According to r2SCAN+U+rVV10, Fe4SI6 (space group C2) has a calculated energy band gap of 2.4 eV. According to r2SCAN, full-Heusler Pd2HfIn has a volume-normalized absorption cross section of a small nanosphere in water (400–700 nm) of 20 μm²/μm³ and a volume-normalized absorption cross section of a small nanosphere in water (700–1350 nm) of 6.2 μm²/μm³. At the r2SCAN level, CaNiAsN (space group P4/nmm) shows a single-crystal elastic constant C11 of 174 GPa, a single-crystal elastic constant C12 of 68.8 GPa, a single-crystal elastic constant C13 of 78.0 GPa, a single-crystal elastic constant C33 of 230 GPa and a single-crystal elastic constant C44 of 70.2 GPa. At the r2SCAN level, NaZnIn(SO4)3 (space group R3c) shows an electric field gradient V_zz at S of -1.72 ×10²¹ V/m², a S-site field-gradient asymmetry parameter of 0.43, a magnitude of the S quadrupole coupling constant of 2.88 MHz and a highest-frequency S NQR line of 1.48 MHz.